Calculated properties

r2SCAN meta-GGA predicts that pyrochlore Ca$_{2}$O$_{7}$Ta$_{2}$ has a cohesive energy with SOC of 6.86 eV per atom.